{"compound": "orthorhombic Ca₃MgO₄", "space_group": "Pmmm, no. 47", "method": "r2SCAN shifted to the HSE06 gap", "onset of direct absorption at 1 per μm [eV]": 6.00, "calculated onset above band gap [eV]": 0.38, "onset of direct absorption at 10 per μm [eV]": 6.30, "direct absorption at 589 nm [per μm]": 0.00, "efficiency of an ideal solar cell 0.5 μm thick by direct absorption [%]": 0.0}
{"compound": "rhombohedral CdInSbSe", "space_group": "R3m, no. 160", "method": "MVS", "hole mass (harmonic mean over directions) [m_e]": 0.210}
{"compound": "Na5Hf2F13", "space_group": "C2/m", "system": "Hf on Na's site, site 2a at 0 0 0, in the growth that favours it most", "method": "r2SCAN with HSE06 band edges", "formation energy with Fermi level in mid gap [eV]": -3.09}
{"compound": "monoclinic Ba₂RuO₂Se₂", "space_group": "C2/m, no. 12", "system": "(111) facet, O termination above Se, from the bulk band edges", "method": "HSE", "surface electron affinity [eV]": 2.87}
{"compound": "monoclinic NpHI₂", "space_group": "Cm, no. 8", "method": "r2SCAN+rVV10", "electron mass (normal to the ab plane) [m_e]": 1.8, "electron mass (along a) [m_e]": 3.3, "electron mass (along b) [m_e]": 3.5}
{"compound": "tetragonal Hf₂Zn", "space_group": "I4/mmm, no. 139", "method": "r²SCAN", "rms displacement along one axis at 298 K (Hf) [Å]": 0.073, "rms displacement along one axis at 298 K (Zn) [Å]": 0.096}
{"compound": "V2Tc", "space_group": "I4/mmm", "method": "r²SCAN", "formation energy [eV/atom]": -0.39}
{"compound": "SrTiGe3", "space_group": "P63/mmc", "method": "r²SCAN", "reflectance (450 nm) [%]": 48, "reflectance (550 nm) [%]": 49, "reflectance (633 nm) [%]": 47, "reflectance (650 nm) [%]": 48}
{"compound": "Tl2Zr3OF12", "space_group": "R-3m", "method": "r²SCAN", "remark": "without LO-TO splitting", "highest zone-center phonon frequency [cm-1]": 658}
{"compound": "orthorhombic Sr₄In₃Si", "space_group": "Pmm2, no. 25", "method": "r²SCAN", "formation energy [eV/atom]": -0.53}
{"compound": "BaSrBi2O6", "space_group": "P21", "method": "HSE06+SOC", "undoped conductivity over relaxation time (best conducting, 600 K) [×10¹⁸ per Ω m s]": 0.00057, "undoped conductivity over relaxation time (best conducting, 900 K) [×10¹⁸ per Ω m s]": 0.026, "undoped conductivity over relaxation time (second, 600 K) [×10¹⁸ per Ω m s]": 0.00055, "undoped conductivity over relaxation time (second, 900 K) [×10¹⁸ per Ω m s]": 0.025, "undoped conductivity over relaxation time (third, 600 K) [×10¹⁸ per Ω m s]": 0.00036, "undoped conductivity over relaxation time (third, 900 K) [×10¹⁸ per Ω m s]": 0.018}
{"compound": "B1 TaC", "system": "dilute Ti_Ta", "method": "r²SCAN", "remark": "with a chemical potential of -1.38 eV for the replaced atom", "heat of solution from its element [eV]": -2.44}
{"compound": "tetragonal TiIn₂", "space_group": "I4₁/amd, no. 141", "method": "r²SCAN", "formation energy [eV/atom]": -0.17}
{"compound": "monoclinic La₈RuIr₂Pt", "space_group": "P2/m, no. 10", "system": "193Ir Mössbauer spectrum", "method": "r²SCAN", "isomer shift against Ir metal (Ir) [mm/s]": 3.70}
{"compound": "orthorhombic CaCu₆Zn₆", "space_group": "Immm, no. 71", "method": "r²SCAN", "interband ε2 (3 eV)": 6.1, "interband ε2 (5 eV)": 5.4}
{"compound": "orthorhombic Pt₃Cu₃In₂", "space_group": "Pmmm, no. 47", "method": "r²SCAN", "states at the Fermi level [per eV per atom]": 0.24}
{"compound": "wolframite InTaO₄", "system": "Ge_In, substitution level 1/4", "method": "GGA-PBEsol", "remark": "doubtful", "net spin moment of the cell [μB]": 0.484, "largest spin moment on one atom [μB]": 0.113}
{"compound": "SrIrGa2", "space_group": "R-3m", "method": "r²SCAN", "volume [Å³/atom]": 21.8}
{"compound": "tetragonal La₅GaSe₈", "space_group": "I-4, no. 82", "method": "r2SCAN+rVV10", "electron mass (in the ab plane) [m_e]": 0.75, "electron mass (along c) [m_e]": 1.0}
{"compound": "hexagonal Y₄MnOS₆", "space_group": "P6₃mc, no. 186", "method": "r²SCAN", "energy above hull [meV/atom]": 53, "cohesive energy [eV/atom]": 5.73, "density [g/cm³]": 4.39}
{"compound": "Ca2Ir4GeSi3", "space_group": "P-4m2", "method": "r²SCAN", "states at Fermi level with spin-orbit coupling [per eV per atom]": 0.40}
{"compound": "tetragonal FrReF₈", "space_group": "P4/nmm, no. 129", "method": "r²SCAN", "energy above hull [meV/atom]": 0.0, "density [g/cm³]": 5.62, "formation energy with spin-orbit coupling [eV/atom]": -2.465}
{"compound": "monolayer PtS2 on Os(10-10)", "method": "r2SCAN+rVV10", "remark": "the sheet didn't stay whole", "unrelaxed work of separation [J/m²]": 2.888, "spacing [Å]": 1.822, "work function of the contact [eV]": 5.160, "change of vacuum level on adding the sheet [eV]": 0.359}
{"compound": "PuGa2", "space_group": "P6/mmm", "method": "r²SCAN", "resistivity times mean free path along worst axis [×10⁻¹⁶ Ω m²]": 23.3, "spin polarisation of current [%]": -88}
{"compound": "Sn2B2O5", "space_group": "P1", "system": "holes", "method": "HSE06+SOC", "highest power factor over relaxation time (300 K) [×10¹⁰ W/(m K² s)]": 8.9, "highest power factor over relaxation time (600 K) [×10¹⁰ W/(m K² s)]": 7.6, "highest power factor over relaxation time (900 K) [×10¹⁰ W/(m K² s)]": 6.5}
{"compound": "rhombohedral TlPaF₆", "space_group": "R-3m, no. 166", "method": "HSE", "calculated least direct gap [eV]": 4.72, "calculated band gap with spin-orbit coupling [eV]": 4.66, "calculated least direct gap with spin-orbit coupling [eV]": 4.67}
{"compound": "tetragonal LaZnIn₅", "space_group": "P4/mmm, no. 123", "method": "r²SCAN", "unscreened plasma energy of free electrons [eV]": 5.75, "least unscreened plasma energy over polarisations [eV]": 5.59, "lowest plasmon [eV]": 11.60, "plasmonic quality −ε1/ε2 at 633 nm": 0.83, "sunlight absorbed by an opaque piece [%]": 24, "daylight through a 10 nm film [%]": 23}
{"compound": "amorphous Al₀.₃₈Nb₀.₃Mg₀.₁₈Hf₀.₁₄O₁.₇₈", "method": "r2SCAN+rVV10", "remark": "a learned potential made the glass", "density [g/cm³]": 4.687, "Young's modulus [GPa]": 115.215, "mean coordination of the cations": 5.184, "mean bond length [Å]": 1.942, "formation energy [eV/atom]": -3.123}
{"compound": "Mg2CdZnS4", "space_group": "R3m", "method": "GGA-PBEsol", "hole mass (harmonic mean over directions) [m_e]": 0.545, "shear modulus (Hill average) [GPa]": 20.01, "Young's modulus (Hill average) [GPa]": 54.22, "elastic constant C11 [GPa]": 94.77, "elastic constant C12 [GPa]": 47.44}
{"compound": "tetragonal HfTaAg", "space_group": "P4/nmm, no. 129", "method": "PET-OMAD-S (machine-learned potential)", "elastic constant C44 [GPa]": 68.77, "Poisson's ratio (Hill average)": 0.331, "longitudinal speed of sound in a polycrystal [km/s]": 3.795, "transverse speed of sound in a polycrystal [km/s]": 1.908, "elastic Debye temperature [K]": 241.3}
{"compound": "orthorhombic BaAl₄O₇", "space_group": "Pnma, no. 62", "method": "r²SCAN", "powder d [pm/V]": 0.00, "largest d with pump and harmonic polarised alike [pm/V]": 0.00}
{"compound": "triclinic C₈H₆I₄", "space_group": "P-1, no. 2", "system": "under 6 GPa", "method": "DD-r2SCANH", "calculated band gap [eV]": 3.10}